Task: estimate the r²SCAN+rVV10 result for TaNbTe2I2 (space group No. 8).
Answer: unit cell volume 696.5 Å³, number of atoms in the cell 24 and volume per atom 29.02 Å³

Task: estimate the MS2 result for HfSc (space group No. 65).
Answer: unit cell volume 90.73 Å³, number of formula units Z 2 and volume per atom 22.68 Å³

Task: estimate the SevenNet-l3i5 (machine-learned potential) result for HfCr2SiC4 (space group No. 156).
Answer: unit cell volume 90.17 Å³ and number of formula units Z 1

Q: What does DFT (r2SCAN) give for AlNb2Mo3Co7 (space group No. 160) (remark: doubtful)?
A: The unit cell volume (hexagonal axes, 39 atoms) is 515.0 Å³.

Task: estimate the DFT (r2SCAN) result for Ca2Pt3Ga4Si (space group P-4m2).
Answer: unit cell volume 185.6 Å³ and number of formula units Z 1

Task: estimate the DFT (LDA) result for LiGaO2 (space group No. 141).
Answer: unit cell volume (16 atoms) 137.9 Å³

Q: What does DFT-PBEsol give for Ag2In2GeSe6 (space group No. 9)?
A: The unit cell volume is 1124 Å³ and the number of atoms in the cell is 44.

Q: What does DFT-PBE give for cubic Laves phase MgZn2?
A: The unit cell volume is 401.1 Å³ and the number of atoms in the cell is 24.

Task: estimate the DFT (r2SCAN) result for Rh3Zn2Al (space group No. 164).
Answer: unit cell volume (Z = 1) 79.38 Å³ and volume per atom 13.23 Å³

Task: estimate the MACE-MPA-0 (machine-learned potential) result for LiAgCO3 (space group No. 6).
Answer: unit cell volume 154.2 Å³ and number of formula units Z 2

Q: What does DFT-PBE give for SiO2 (space group No. 115)?
A: The unit cell volume (15 atoms) is 313.6 Å³.

Task: estimate the rigid-ion Morse (force field) result for ZnO (space group No. 156).
Answer: unit cell volume (Z = 5) 116.5 Å³

Task: estimate the DFT-PBEsol result for HgPbSSe (space group No. 10) (remark: doubtful: the cell's symmetry or starting geometry may have kept it from a lower structure).
Answer: unit cell volume (8 atoms) 269.3 Å³ and volume per atom 33.66 Å³

Task: estimate the DFT-PBEsol result for SrCaSn2Te2S2 (space group No. 10).
Answer: unit cell volume 233.0 Å³, number of formula units Z 1 and volume per atom 29.12 Å³

Q: What does MS2 give for Be4IrIn (space group F-43m)?
A: The unit cell volume (24 atoms) is 253.7 Å³ and the volume per atom is 10.57 Å³.

Task: estimate the DFT (r2SCAN) result for KHgSnF6 (space group No. 2).
Answer: unit cell volume (18 atoms) 299.7 Å³

Q: What does PET-MAD-S 1.6 (machine-learned potential) give for Ba3Zn2Ge2 (space group No. 71)?
A: The unit cell volume is 432.3 Å³, the number of formula units Z is 2 and the volume per atom is 30.88 Å³.

Q: What does AM05 give for TaFeNi2 (space group No. 123)?
A: The unit cell volume is 47.17 Å³ and the number of formula units Z is 1.

Task: estimate the PBE+D3(BJ) result for cubic BAs (space group F-43m).
Answer: unit cell volume (Z = 4) 108.9 Å³ and volume per atom 13.62 Å³

Task: estimate the PBE+D3 result for AlGa3Sb4 (space group No. 215).
Answer: unit cell volume 238.2 Å³ and number of formula units Z 1

Q: What does SOGGA give for SrLaAu2P2 (space group No. 164)?
A: The unit cell volume is 130.9 Å³ and the number of atoms in the cell is 6.

Task: estimate the DFT (r2SCAN) result for LiGd2AsS2 (space group No. 71).
Answer: unit cell volume 281.5 Å³ and number of formula units Z 2

Task: estimate the DFT (r2SCAN) result for Cu4HfO4 (space group P21/c).
Answer: unit cell volume (Z = 8) 925.9 Å³

Q: What does PET-OMat-S (machine-learned potential) give for SnGe3Si4C8 (space group No. 160)?
A: The unit cell volume (hexagonal axes) is 567.9 Å³ and the number of atoms in the cell is 48.

Q: What does DFT (r2SCAN) give for Ba2RhTeO6 (space group No. 166)?
A: The unit cell volume (hexagonal axes) is 889.8 Å³, the number of formula units Z is 6 and the volume per atom is 14.83 Å³.

Task: estimate the r²SCAN+rVV10 result for KTl2SnBr6 (space group P21/c).
Answer: unit cell volume 677.4 Å³ and number of formula units Z 2

Q: What does PET-OMat-S (machine-learned potential) give for Ga3Al2P3Sb2 (space group No. 8)?
A: The unit cell volume is 487.2 Å³, the number of formula units Z is 2 and the volume per atom is 24.36 Å³.

Q: What does PET-OMat-S (machine-learned potential) give for Hg2Be2S3Te (space group P4mm)?
A: The unit cell volume is 166.9 Å³ and the number of formula units Z is 1.

Q: What does DFT (r2SCAN) give for Pa3Te (space group No. 221)?
A: The unit cell volume (4 atoms) is 95.40 Å³.

Q: What does DFT-PBE give for HgZnSn2O6 (space group R3)?
A: The unit cell volume (hexagonal axes) is 388.4 Å³ and the number of formula units Z is 3.

Q: What does DFT-PBEsol give for IrPtSi2 (space group Pmc21)?
A: The unit cell volume (Z = 2) is 116.0 Å³.

Q: What does DFT-PBEsol give for Li2InAlS2TeSe (space group No. 1)?
A: The unit cell volume is 576.5 Å³, the number of formula units Z is 3 and the volume per atom is 24.02 Å³.